Calculations on Au1 Cr1 Sr1 Te3 (space group P21/m) with r2SCAN+rVV10 yield a Vzz at the Sr nucleus of 2.32 ×10²¹ V/m², a η of the EFG at Sr of 0.01, a magnitude of e²qQ/h at the Sr site of 17.1 MHz, a highest NQR transition frequency for Sr of 2.85 MHz, a Vzz at the Cr nucleus of 0.71 ×10²¹ V/m² and a η of the EFG at Cr of 0.83.